optB86b-vdW predicts that Hg3Se2Br2 (C2/m) has a cell volume V of 1635 Å³ and a number of atoms in the cell of 56. PBEsol predicts that ScZrN2 (P4/mmm) has a cell volume of 45.76 Å³, a number of atoms in the cell of 4 and a volume per atom of 11.44 Å³. HSE06 predicts that SrF2 (P4/nmm) has a conventional cell volume of 91.97 Å³ and a number of formula units Z of 2. EAM (force field) gives WPd3Cu2 (P4/mmm) (remark: doubtful: it relaxed to a cell whose proportions differ from the given one's by over 8%) a cell volume (6 atoms) of 87.60 Å³. r2SCAN gives Ag2YLa2 (P21/m) a volume of the conventional unit cell of 282.9 Å³ and a number of atoms in the cell of 10. PBE gives Mg2RbBO3F2 (R32) a unit cell volume (hexagonal axes) of 483.6 Å³ and a number of formula units Z of 3. r2SCAN predicts that In3Ta5O17 (P-1) has a conventional cell volume (50 atoms) of 605.0 Å³. WC gives Mg2HgS2Te (Cm) a conventional cell volume (Z = 2) of 316.7 Å³. PBEsol predicts that Sr2ZnN2 (I4/mmm) has a conventional cell volume of 186.1 Å³ and a number of formula units Z of 2. AM05+U gives ordered Mg0.5Zn0.5S0.75Se0.25 (P3m1) a volume of the conventional unit cell (8 atoms) of 171.3 Å³. PBEsol gives In3P2Sb (Imm2) a volume of the unit cell (Z = 2) of 335.7 Å³. PBE gives fcc nickel a unit-cell volume (4 atoms) of 43.57 Å³. r²SCAN+U gives MoCsP2O7 (P21/c) a unit-cell volume (Z = 4) of 668.4 Å³ and a volume per atom of 15.19 Å³. PBE gives MnTiO4 (Cmmm) a unit cell volume of 120.5 Å³ and a number of formula units Z of 2. HSE06 predicts that Y6Mg2N (Fm-3m) has a unit cell volume of 968.4 Å³ and a number of atoms in the cell of 36. r2SCAN gives ZnCuZr (Immm) a volume of the unit cell of 189.6 Å³ and a number of formula units Z of 4. HSE06 gives Bi4LiPt3Sr2 (P-4m2) a unit cell volume of 255.9 Å³ and a number of atoms in the cell of 10. PET-OMAD-S (machine-learned potential) gives Cd2ZnS2Se (P1) a unit cell volume of 254.0 Å³, a number of atoms in the cell of 12 and a volume per atom of 21.17 Å³. r²SCAN+U gives InFeCdO4 (Imma) a cell volume V of 360.6 Å³ and a number of atoms in the cell of 28. MACE-MPA-0 (machine-learned potential) gives VHfO4 (I41md) a unit cell volume of 278.5 Å³ and a number of formula units Z of 4. r²SCAN+D4 gives zinc(II) hydroxide (Zn(OH)2) (P212121) a unit-cell volume (20 atoms) of 206.6 Å³. HSE06 predicts that YLuLi2O4 (P21/m) has a unit cell volume of 192.3 Å³ and a number of formula units Z of 2. PBE predicts that TiAsS (Immm) has a unit-cell volume of 203.2 Å³ and a number of atoms in the cell of 12. r2SCAN gives Cs2CoF4 (I4/mmm) a unit cell volume (Z = 2) of 346.2 Å³. r2SCAN gives Ca3CoC3N3 (P63/m) a conventional cell volume of 303.8 Å³, a number of atoms in the cell of 20 and a volume per atom of 15.19 Å³. r²SCAN+D3(BJ) predicts that tantalum(IV) sulfide (TaS2) (R-3m) has a conventional cell volume (hexagonal axes) of 177.7 Å³ and a number of atoms in the cell of 9. r2SCAN predicts that MoNb4Sb4 (I4/m) has a cell volume of 382.5 Å³ and a number of atoms in the cell of 18. r²SCAN+U gives ScNiCaO4 (Pnma) a unit cell volume (Z = 4) of 368.2 Å³. PBE predicts that AgPd6Fe (P4/mmm) has a cell volume V (8 atoms) of 122.6 Å³. MS-B86bl predicts that Al4CoSc3 (Im-3m) has a unit cell volume (Z = 2) of 289.5 Å³. PET-OMat-S (machine-learned potential) gives WCrO6 (P21) a unit cell volume of 215.2 Å³ and a number of formula units Z of 2. r2SCAN gives NbTa4C4 (I4/m) a volume of the conventional unit cell (18 atoms) of 218.9 Å³.